Computed values

Co₂PuBr₈ [C2/m]
functional: r²SCAN+U+rVV10
electric field gradient Vzz at Co: 2.74 ×10²¹ V/m²
cobalt electric field gradient (EFG) asymmetry parameter: 0.63
absolute value of the nuclear quadrupole coupling constant of cobalt: 27.8 MHz
highest ν_NQR(Co): 5.71 MHz

Sc4RhPd2 [R-3m]
functional: r2SCAN
electric field gradient Vzz at Rh: 0.46 ×10²¹ V/m²
rhodium electric field gradient (EFG) asymmetry parameter: 0.00
electric field gradient Vzz at Pd: -2.61 ×10²¹ V/m²
palladium electric field gradient (EFG) asymmetry parameter: 0.00
absolute value of the nuclear quadrupole coupling constant of palladium: 41.6 MHz
highest ν_NQR(Pd): 12.5 MHz

SnICl [Pnma]
functional: r²SCAN+rVV10
electric field gradient Vzz at Sn: -7.29 ×10²¹ V/m²
tin electric field gradient (EFG) asymmetry parameter: 0.64
electric field gradient Vzz at I: -31.2 ×10²¹ V/m²
iodine electric field gradient (EFG) asymmetry parameter: 0.17
absolute value of the nuclear quadrupole coupling constant of iodine: 518 MHz
highest ν_NQR(I): 155 MHz

Na3Tl2I5 [R-3m]
functional: r²SCAN+rVV10
electric field gradient Vzz at Tl: -3.46 ×10²¹ V/m²
thallium electric field gradient (EFG) asymmetry parameter: 0.00

La₂NiGa₄Sn₂ [I4/mmm]
functional: r2SCAN
electric field gradient Vzz at La: -1.20 ×10²¹ V/m²
lanthanum electric field gradient (EFG) asymmetry parameter: 0.00
absolute value of the nuclear quadrupole coupling constant of lanthanum: 5.98 MHz
highest ν_NQR(La): 1.28 MHz
electric field gradient Vzz at Ni: -0.02 ×10²¹ V/m²
electric field gradient Vzz at Ga: 0.98 ×10²¹ V/m²

SrNi₂Ga₉ [P6/mmm]
functional: r2SCAN
electric field gradient Vzz at Sr: -0.47 ×10²¹ V/m²
strontium electric field gradient (EFG) asymmetry parameter: 0.00
absolute value of the nuclear quadrupole coupling constant of strontium: 3.45 MHz
highest ν_NQR(Sr): 0.575 MHz
electric field gradient Vzz at Ni: -1.31 ×10²¹ V/m²
nickel electric field gradient (EFG) asymmetry parameter: 0.00

YSbTe [Pnma]
functional: r²SCAN+rVV10
electric field gradient Vzz at Y: -2.20 ×10²¹ V/m²
yttrium electric field gradient (EFG) asymmetry parameter: 0.55
electric field gradient Vzz at Sb: -38.4 ×10²¹ V/m²
antimony electric field gradient (EFG) asymmetry parameter: 0.16
absolute value of the nuclear quadrupole coupling constant of antimony: 505 MHz
highest ν_NQR(Sb): 151 MHz

C₂₀H₂₀AsF₆O₄S₁₂ [P-1]
functional: r²SCAN+rVV10
electric field gradient Vzz at As: -1.28 ×10²¹ V/m²
arsenic electric field gradient (EFG) asymmetry parameter: 0.51
absolute value of the nuclear quadrupole coupling constant of arsenic: 9.63 MHz
highest ν_NQR(As): 5.02 MHz

PbHfSi₂O₇ [C2]
functional: r2SCAN
electric field gradient Vzz at Si: 2.14 ×10²¹ V/m²
silicon electric field gradient (EFG) asymmetry parameter: 0.93

CsAuSnSe₃ [C2/m]
functional: r²SCAN+rVV10
electric field gradient Vzz at Cs: 5.99 ×10²¹ V/m²
cesium electric field gradient (EFG) asymmetry parameter: 0.06
absolute value of the nuclear quadrupole coupling constant of cesium: 0.497 MHz
highest ν_NQR(Cs): 0.106 MHz
electric field gradient Vzz at Sn: 10.9 ×10²¹ V/m²
tin electric field gradient (EFG) asymmetry parameter: 0.74

Cd4Te3S [Pmn21]
functional: r²SCAN+rVV10
electric field gradient Vzz at S: -0.42 ×10²¹ V/m²
sulfur electric field gradient (EFG) asymmetry parameter: 0.07
absolute value of the nuclear quadrupole coupling constant of sulfur: 0.711 MHz
highest ν_NQR(S): 0.356 MHz

MgCu₃ [Pm-3m]
functional: r2SCAN
electric field gradient Vzz at Mg: 0.00 ×10²¹ V/m²
electric field gradient Vzz at Cu: -1.88 ×10²¹ V/m²
copper electric field gradient (EFG) asymmetry parameter: 0.00
absolute value of the nuclear quadrupole coupling constant of copper: 9.98 MHz
highest ν_NQR(Cu): 4.99 MHz

Ca₂ScRh₇P₃ [I-4m2]
functional: r2SCAN
electric field gradient Vzz at Ca: -1.21 ×10²¹ V/m²
calcium electric field gradient (EFG) asymmetry parameter: 0.14
absolute value of the nuclear quadrupole coupling constant of calcium: 1.19 MHz
highest ν_NQR(Ca): 0.255 MHz
electric field gradient Vzz at Sc: -0.70 ×10²¹ V/m²
scandium electric field gradient (EFG) asymmetry parameter: 0.00

Co3MnO8 [P63mc]
functional: r²SCAN+U
electric field gradient Vzz at Co: -19.1 ×10²¹ V/m²
cobalt electric field gradient (EFG) asymmetry parameter: 0.17
absolute value of the nuclear quadrupole coupling constant of cobalt: 194 MHz
highest ν_NQR(Co): 41.5 MHz
electric field gradient Vzz at Mn: -1.35 ×10²¹ V/m²
manganese electric field gradient (EFG) asymmetry parameter: 0.00

δ-Y₂Si₂O₇ [Pnma]
functional: r2SCAN
electric field gradient Vzz at Y: 4.59 ×10²¹ V/m²
yttrium electric field gradient (EFG) asymmetry parameter: 0.70

Ba3AsBr2 [Immm]
functional: r²SCAN+rVV10
electric field gradient Vzz at As: 3.21 ×10²¹ V/m²
arsenic electric field gradient (EFG) asymmetry parameter: 0.99
absolute value of the nuclear quadrupole coupling constant of arsenic: 24.2 MHz
highest ν_NQR(As): 13.9 MHz
electric field gradient Vzz at Br: 1.09 ×10²¹ V/m²
bromine electric field gradient (EFG) asymmetry parameter: 0.30